Computed values

Tl₂CS₃ [C2/c, monoclinic] | r²SCAN+rVV10 | vibrational free energy (50 K): 43 meV/atom | vibrational free energy (100 K): 35 meV/atom | vibrational free energy (200 K): 8 meV/atom | vibrational free energy (298 K): -29 meV/atom | vibrational free energy (600 K): -180 meV/atom | vibrational free energy (1000 K): -436 meV/atom
CaBi₂Se₄ [R3̄m, rhombohedral] | r²SCAN+rVV10 | vibrational free energy (50 K): 21 meV/atom | vibrational free energy (100 K): 14 meV/atom | vibrational free energy (200 K): -13 meV/atom | vibrational free energy (298 K): -52 meV/atom | vibrational free energy (600 K): -214 meV/atom | vibrational free energy (1000 K): -490 meV/atom
AgPN2 [I-42d] | DFT-r2SCAN | vibrational free energy (50 K): 87 meV/atom | vibrational free energy (100 K): 85 meV/atom | vibrational free energy (200 K): 76 meV/atom | vibrational free energy (298 K): 60 meV/atom | vibrational free energy (600 K): -20 meV/atom | vibrational free energy (1000 K): -178 meV/atom
Be₃Mn₄Si₃O₁₂S [P4̄3n, cubic] | r²SCAN+U | vibrational free energy (50 K): 89 meV/atom | vibrational free energy (100 K): 88 meV/atom | vibrational free energy (200 K): 81 meV/atom | vibrational free energy (298 K): 68 meV/atom | vibrational free energy (600 K): -3 meV/atom | vibrational free energy (1000 K): -149 meV/atom
Ca2MgBi2 [Cmc21] | r²SCAN+rVV10 | vibrational free energy (50 K): 23 meV/atom | vibrational free energy (100 K): 16 meV/atom | vibrational free energy (200 K): -10 meV/atom | vibrational free energy (298 K): -48 meV/atom | vibrational free energy (600 K): -208 meV/atom | vibrational free energy (1000 K): -479 meV/atom
huanghoite (BaCe(CO₃)₂F) | r²SCAN+U | vibrational free energy (50 K): 91 meV/atom | vibrational free energy (100 K): 89 meV/atom | vibrational free energy (200 K): 77 meV/atom | vibrational free energy (298 K): 57 meV/atom | vibrational free energy (600 K): -34 meV/atom | vibrational free energy (1000 K): -205 meV/atom
La₃LuBeS₇ [P6₃, hexagonal] | DFT-r2SCAN | vibrational free energy (50 K): 37 meV/atom | vibrational free energy (100 K): 33 meV/atom | vibrational free energy (200 K): 16 meV/atom | vibrational free energy (298 K): -12 meV/atom | vibrational free energy (600 K): -138 meV/atom | vibrational free energy (1000 K): -363 meV/atom
Sr₃As₂ [Pnma, orthorhombic] | r²SCAN+rVV10 | vibrational free energy (50 K): 20 meV/atom | vibrational free energy (100 K): 14 meV/atom | vibrational free energy (200 K): -12 meV/atom | vibrational free energy (298 K): -49 meV/atom | vibrational free energy (600 K): -210 meV/atom | vibrational free energy (1000 K): -482 meV/atom
YAlSe3 [Cmc21] | r²SCAN+rVV10 | vibrational free energy (50 K): 31 meV/atom | vibrational free energy (100 K): 26 meV/atom | vibrational free energy (200 K): 6 meV/atom | vibrational free energy (298 K): -26 meV/atom | vibrational free energy (600 K): -165 meV/atom | vibrational free energy (1000 K): -409 meV/atom
LiLa₄CoO₈ [Cmmm, orthorhombic] | r²SCAN+U | vibrational free energy (50 K): 54 meV/atom | vibrational free energy (100 K): 52 meV/atom | vibrational free energy (200 K): 40 meV/atom | vibrational free energy (298 K): 20 meV/atom | vibrational free energy (600 K): -82 meV/atom | vibrational free energy (1000 K): -273 meV/atom
Ba₃Mn₂S₇ [I4/mmm, tetragonal] | DFT-r2SCAN | vibrational free energy (50 K): 27 meV/atom | vibrational free energy (100 K): 22 meV/atom | vibrational free energy (200 K): 0.0 meV/atom | vibrational free energy (298 K): -33 meV/atom | vibrational free energy (600 K): -178 meV/atom | vibrational free energy (1000 K): -430 meV/atom
Ba₂ZrVO₆ [I4/mmm, tetragonal] | r²SCAN+U | vibrational free energy (50 K): 56 meV/atom | vibrational free energy (100 K): 54 meV/atom | vibrational free energy (200 K): 43 meV/atom | vibrational free energy (298 K): 24 meV/atom | vibrational free energy (600 K): -73 meV/atom | vibrational free energy (1000 K): -259 meV/atom
YCuS₂ [Pnma, orthorhombic] | DFT-r2SCAN | vibrational free energy (50 K): 33 meV/atom | vibrational free energy (100 K): 29 meV/atom | vibrational free energy (200 K): 11 meV/atom | vibrational free energy (298 K): -18 meV/atom | vibrational free energy (600 K): -150 meV/atom | vibrational free energy (1000 K): -384 meV/atom
BaCuV₂O₇ [Pnma, orthorhombic] | DFT-r2SCAN | vibrational free energy (50 K): 69 meV/atom | vibrational free energy (100 K): 67 meV/atom | vibrational free energy (200 K): 56 meV/atom | vibrational free energy (298 K): 37 meV/atom | vibrational free energy (600 K): -56 meV/atom | vibrational free energy (1000 K): -234 meV/atom
alpha-BaB₂O₄ | DFT-r2SCAN | vibrational free energy (50 K): 104 meV/atom | vibrational free energy (100 K): 102 meV/atom | vibrational free energy (200 K): 92 meV/atom | vibrational free energy (298 K): 75 meV/atom | vibrational free energy (600 K): -5 meV/atom | vibrational free energy (1000 K): -159 meV/atom
Rb₃Fe₂S₄ [Pnma, orthorhombic] | r²SCAN+rVV10 | vibrational free energy (50 K): 30 meV/atom | vibrational free energy (100 K): 24 meV/atom | vibrational free energy (200 K): 2 meV/atom | vibrational free energy (298 K): -31 meV/atom | vibrational free energy (600 K): -175 meV/atom | vibrational free energy (1000 K): -426 meV/atom
La4MgSi3O13 [P63] | DFT-r2SCAN | vibrational free energy (50 K): 74 meV/atom | vibrational free energy (100 K): 73 meV/atom | vibrational free energy (200 K): 63 meV/atom | vibrational free energy (298 K): 47 meV/atom | vibrational free energy (600 K): -38 meV/atom | vibrational free energy (1000 K): -205 meV/atom
BaIn₂P₂ [P2₁/m, monoclinic] | r²SCAN+rVV10 | vibrational free energy (50 K): 29 meV/atom | vibrational free energy (100 K): 24 meV/atom | vibrational free energy (200 K): 1 meV/atom | vibrational free energy (298 K): -32 meV/atom | vibrational free energy (600 K): -176 meV/atom | vibrational free energy (1000 K): -427 meV/atom
BiIn₂SbTe₄ [P2/m, monoclinic] | r²SCAN+rVV10 | vibrational free energy (50 K): 12 meV/atom | vibrational free energy (100 K): 2 meV/atom | vibrational free energy (200 K): -34 meV/atom | vibrational free energy (298 K): -82 meV/atom | vibrational free energy (600 K): -273 meV/atom | vibrational free energy (1000 K): -588 meV/atom
ScNbO₄ [Pnc2, orthorhombic] | DFT-r2SCAN | vibrational free energy (50 K): 71 meV/atom | vibrational free energy (100 K): 70 meV/atom | vibrational free energy (200 K): 63 meV/atom | vibrational free energy (298 K): 48 meV/atom | vibrational free energy (600 K): -30 meV/atom | vibrational free energy (1000 K): -189 meV/atom
Y₂MnScS₆ [P2₁/c, monoclinic] | DFT-r2SCAN | vibrational free energy (50 K): 38 meV/atom | vibrational free energy (100 K): 35 meV/atom | vibrational free energy (200 K): 20 meV/atom | vibrational free energy (298 K): -5 meV/atom | vibrational free energy (600 K): -125 meV/atom | vibrational free energy (1000 K): -342 meV/atom
MgZn2S3 [Imm2] | DFT-r2SCAN | vibrational free energy (50 K): 41 meV/atom | vibrational free energy (100 K): 39 meV/atom | vibrational free energy (200 K): 24 meV/atom | vibrational free energy (298 K): 0.0 meV/atom | vibrational free energy (600 K): -116 meV/atom | vibrational free energy (1000 K): -328 meV/atom
CaMo₂O₄ [Pmmn, orthorhombic] | r²SCAN+U | vibrational free energy (50 K): 63 meV/atom | vibrational free energy (100 K): 62 meV/atom | vibrational free energy (200 K): 54 meV/atom | vibrational free energy (298 K): 38 meV/atom | vibrational free energy (600 K): -47 meV/atom | vibrational free energy (1000 K): -216 meV/atom
MnTa2S6 [C2/m] | r²SCAN+rVV10 | vibrational free energy (50 K): 45 meV/atom | vibrational free energy (100 K): 42 meV/atom | vibrational free energy (200 K): 29 meV/atom | vibrational free energy (298 K): 7 meV/atom | vibrational free energy (600 K): -102 meV/atom | vibrational free energy (1000 K): -305 meV/atom